At the r²SCAN level, V6InSb (Pm-3) shows a DOS at E_F of 0.17 per eV per atom.